{"compound": "PbZrO4", "space_group": "P2/c, No. 13", "system": "temperature: 300, bands: hse06, doping: 18", "method": "r²SCAN's bands fitted to HSE06's (with spin-orbit coupling)", "HSE06+SOC band gap of the bands used (negative for band overlap) [eV]": 3.29}